DFT results

Q: What does r2SCAN give for triclinic BaLaCuRuO6 [P1, #1]?
A: The elastic constant C11 is 258 GPa, the elastic constant C12 is 101 GPa, the elastic constant C13 is 110 GPa, the elastic constant C22 is 248 GPa, the elastic constant C23 is 108 GPa and the elastic constant C33 is 189 GPa.

Task: estimate the r2SCAN result for Ca2In2Ga [C2/m].
Answer: elastic constant C46 2.1 GPa

Q: What does r2SCAN give for monoclinic Ti2SnS4 [C2/m, #12]?
A: The elastic constant C46 is -13.2 GPa.

Q: What does r2SCAN give for orthorhombic Mg8Ag2In [Imm2, #44]?
A: The elastic constant C44 is 17.6 GPa, the elastic constant C55 is 27.6 GPa and the elastic constant C66 is 23.8 GPa.

Task: estimate the r2SCAN+rVV10 result for triclinic C9H7N5 [P-1, #2].
Answer: elastic constant C44 6.2 GPa, elastic constant C55 7.8 GPa, elastic constant C66 6.4 GPa, elastic constant C14 0.2 GPa, elastic constant C15 1.8 GPa and elastic constant C16 -1.1 GPa

Task: estimate the r2SCAN result for monoclinic Co4NiIr3 [C2/m, #12].
Answer: elastic constant C11 380 GPa, elastic constant C12 199 GPa, elastic constant C13 141 GPa, elastic constant C22 309 GPa, elastic constant C23 201 GPa and elastic constant C33 360 GPa

Q: What does r2SCAN give for orthorhombic Na4VO4(OH) [Pnma, #62]?
A: The elastic constant C44 is 29.5 GPa, the elastic constant C55 is 22.3 GPa and the elastic constant C66 is 32.7 GPa.

Task: estimate the r2SCAN+rVV10 result for monoclinic C8H12N6NiO6 [P2_1/c, #14].
Answer: elastic constant C44 9.0 GPa, elastic constant C55 5.4 GPa, elastic constant C66 26.6 GPa, elastic constant C15 1.0 GPa, elastic constant C25 12.3 GPa and elastic constant C35 4.8 GPa

Q: What does r2SCAN give for trigonal Y3Ag2Au [P-3m1, #164]?
A: The elastic constant C11 is 123 GPa, the elastic constant C12 is 60.7 GPa, the elastic constant C13 is 56.9 GPa, the elastic constant C33 is 124 GPa, the elastic constant C44 is 28.9 GPa and the elastic constant C14 is 2.9 GPa.

Q: What does r2SCAN give for tetragonal Ba2In4GaAl3 [P-4m2, #115]?
A: The elastic constant C11 is 71.6 GPa, the elastic constant C12 is 31.6 GPa, the elastic constant C13 is 31.4 GPa, the elastic constant C33 is 87.8 GPa and the elastic constant C66 is 29.5 GPa.

Q: What does r2SCAN give for orthorhombic BaSi [Cmcm, #63]?
A: The elastic constant C44 is 9.5 GPa, the elastic constant C55 is 44.4 GPa and the elastic constant C66 is 18.9 GPa.

Task: estimate the r2SCAN result for trigonal Ca9In3N2 [P-3m1, #164].
Answer: elastic constant C11 84.8 GPa, elastic constant C12 19.1 GPa, elastic constant C13 12.7 GPa, elastic constant C33 88.6 GPa, elastic constant C44 26.9 GPa and elastic constant C14 -4.6 GPa

Task: estimate the r2SCAN result for Cd2B2O5 [P-1].
Answer: elastic constant C24 -4.2 GPa, elastic constant C25 6.7 GPa, elastic constant C26 -34.6 GPa, elastic constant C34 7.5 GPa, elastic constant C35 18.1 GPa and elastic constant C36 -5.1 GPa

Q: What does r2SCAN give for rhombohedral LaY2Ag2Al7 [R-3m, #166]?
A: The elastic constant C11 is 169 GPa, the elastic constant C12 is 44.5 GPa, the elastic constant C13 is 50.9 GPa, the elastic constant C33 is 171 GPa, the elastic constant C44 is 64.5 GPa and the elastic constant C14 is -3.1 GPa.

Task: estimate the r2SCAN result for WPd9Zn2 [P4/mmm].
Answer: elastic constant C11 244 GPa, elastic constant C12 166 GPa, elastic constant C13 153 GPa, elastic constant C33 229 GPa, elastic constant C44 91.8 GPa and elastic constant C66 98.3 GPa

Task: estimate the r2SCAN+rVV10 result for rhombohedral Bi3ScS6 [R-3, #148].
Answer: elastic constant C15 1.4 GPa